DFT results

compound	theory	remark	ΔV/V on formation from the elements [%]	heat of formation [eV/atom]	E(compound) − E(competing phases) [eV/atom]
Al-alloyed Ni<sub>2</sub>In<sub>3</sub> (Al site fraction 4/12 on the In sublattice)	r²SCAN	-	-9.91	-0.345	0.044
AgZn with Co on 5 of 10 Ag sites	r²SCAN	it fails the test of stability	-2.94	0.0194	0.0606